First-principles data

crystal	space group	method	result
ScTaO$_4$	C2/c, #15	PET-OMAD-S+D3(BJ) (machine-learned potential)	unit-cell volume 255.4 Å³; number of formula units Z 4
MnFe$_2$Co$_2$Ni$_7$	P-4m2, #115	vdW-DF-cx	unit-cell volume (Z = 1) 128.7 Å³
Mg$_8$HgZn$_3$Te$_{12}$	P1, #1	r²SCAN+rVV10	unit-cell volume (Z = 1) 770.9 Å³
AlGaF6	R-3	PBE+D3	unit-cell volume (hexagonal axes) 266.7 Å³; number of atoms in the cell 24
MoP	Cmcm, #63	LDA	unit-cell volume 108.3 Å³; number of formula units Z 4
AuAl	P2$_1$/m, #11	PBE	unit-cell volume (Z = 4) 142.0 Å³; volume per atom 17.75 Å³
K$_6$GaBAs$_4$	C2, #5	PET-MAD-S 1.6+D3(BJ) (machine-learned potential)	unit-cell volume (24 atoms) 790.5 Å³
Ti$_3$In	P4/mmm, #123	SOGGA	unit-cell volume 69.89 Å³; number of atoms in the cell 4
Ce$_3$Tl	Pm-3m, #221	r²SCAN	unit-cell volume (Z = 1) 118.1 Å³
Sc$_2$W$_3$N$_6$	P6$_3$/mcm, #193	r²SCAN	unit-cell volume 237.4 Å³; number of formula units Z 2; volume per atom 10.79 Å³
Rb$_4$BeO$_3$	P-1, #2	r²SCAN	unit-cell volume 324.2 Å³; number of atoms in the cell 16; volume per atom 20.26 Å³
perovskite GdInO$_3$	-	r²SCAN	unit-cell volume 264.0 Å³; number of formula units Z 4; volume per atom 13.20 Å³